With r²SCAN, we obtain for tetragonal Ni5Mn2Si in P4/mmm a conventional cell volume of 89.20 Å³, a number of formula units Z of 1 and a volume per atom of 11.15 Å³.
With r²SCAN+rVV10, we obtain for triclinic VNb9O25 in P-1 a unit cell volume of 819.7 Å³ and a number of atoms in the cell of 70.
Calculations on orthorhombic O (oxygen) in Cmme with HSE06+D3 yield a volume of the conventional unit cell of 101.7 Å³ and a number of atoms in the cell of 8.
Calculations on CuCoO3 in R-3 with r²SCAN+U yield a conventional cell volume (hexagonal axes, 30 atoms) of 269.4 Å³ and a volume per atom of 8.980 Å³.
Calculations on Y2CF2 in P-3m1 with r²SCAN yield a cell volume V of 73.50 Å³ and a number of formula units Z of 1.
Calculations on trigonal BiInAu2Pd in P3m1 with HSE yield a volume of the unit cell (10 atoms) of 246.5 Å³.
Calculations on KGaSe2 in I4/mcm with r²SCAN yield a unit cell volume of 421.8 Å³ and a number of formula units Z of 4.
With r²SCAN, we obtain for rhombohedral Sr6ScAlB6O18 in R-3 a unit cell volume (hexagonal axes, 96 atoms) of 1130 Å³ and a volume per atom of 11.77 Å³.
With GGA-PBE, we obtain for monoclinic SnSi2O6 in C2 a unit cell volume of 267.9 Å³ and a number of formula units Z of 2.
Calculations on trigonal TiYSbO6 in P312 with r²SCAN yield a cell volume of 112.6 Å³ and a number of atoms in the cell of 9.
With r²SCAN+U, we obtain for tetragonal FeBiO4 in I4_1md a unit cell volume (Z = 4) of 291.4 Å³.
Calculations on orthorhombic RhCoGe2 in Pmn2_1 with r²SCAN yield a unit cell volume (8 atoms) of 113.4 Å³.
Calculations on GaAl3AsSb3 in P3m1 with LDA yield a unit cell volume of 214.6 Å³, a number of formula units Z of 1 and a volume per atom of 26.83 Å³.
With SevenNet-l3i5 (machine-learned potential), we obtain for monoclinic TiWZr2Si4 in Pm a volume of the conventional unit cell of 128.6 Å³ and a number of formula units Z of 1.
With revPBE, we obtain for L10 FeNi in P4/mmm a unit-cell volume of 23.35 Å³ and a number of atoms in the cell of 2.
Calculations on B1 yttrium nitride with vdW-DF-cx yield a unit cell volume (8 atoms) of 115.4 Å³.
Calculations on RhCuAl4 in P3m1 with r²SCAN+D3(BJ) yield a unit cell volume (6 atoms) of 86.34 Å³.
Calculations on orthorhombic PaIn2SrCl8 in Pmmm with r²SCAN+rVV10 yield a volume of the conventional unit cell of 346.8 Å³ and a number of atoms in the cell of 12.
With GGA-PBEsol, we obtain for trigonal Al4N3P in P3m1 a volume of the conventional unit cell of 99.82 Å³, a number of formula units Z of 1 and a volume per atom of 12.48 Å³.
Calculations on tetragonal K2TeI4 in I4/mmm with LDA yield a unit-cell volume of 551.2 Å³, a number of formula units Z of 2 and a volume per atom of 39.37 Å³.
Calculations on ThH2Br2 in P63mc with optB86b-vdW yield a cell volume V (10 atoms) of 194.1 Å³ and a volume per atom of 19.41 Å³.
Calculations on tetragonal CuRh2Nb in P4/mmm with vdW-DF3-opt1 yield a unit cell volume of 55.76 Å³ and a number of atoms in the cell of 4.
Calculations on rhombohedral Zr5CN4 in R-3m with r²SCAN yield a unit cell volume (hexagonal axes) of 368.1 Å³ and a number of formula units Z of 3.
With LDA, we obtain for cubic AuBe2 in Fd-3m a cell volume of 251.5 Å³ and a number of formula units Z of 8.
With GGA-PBE, we obtain for FeMnB2 in Amm2 a cell volume V (Z = 2) of 65.44 Å³ and a volume per atom of 8.180 Å³.
Calculations on monoclinic Rh5B2 in C2/m with r²SCAN yield a cell volume V (Z = 2) of 164.4 Å³.
Calculations on rhombohedral Gd3O(CO3)3(OH) in R32 with HSE yield a cell volume (hexagonal axes, 108 atoms) of 1203 Å³.
With optB88-vdW, we obtain for cubic MoCo in Pm-3m a unit cell volume (2 atoms) of 26.86 Å³.
With r²SCAN, we obtain for Ca3ZnTa4N4O8 in P-42m a unit-cell volume (20 atoms) of 239.9 Å³ and a volume per atom of 12.00 Å³.
With GGA-PBEsol, we obtain for triclinic Al4Mo2Nb3Ti in P1 a unit cell volume (Z = 1) of 159.9 Å³.
With SevenNet-0 (machine-learned potential), we obtain for rhombohedral Au3RbSi in R3m a unit cell volume (hexagonal axes, Z = 3) of 367.9 Å³.
Calculations on half-Heusler GaLiSi with MACE-MPA-0+D3(BJ) (machine-learned potential) yield a unit cell volume (12 atoms) of 193.2 Å³.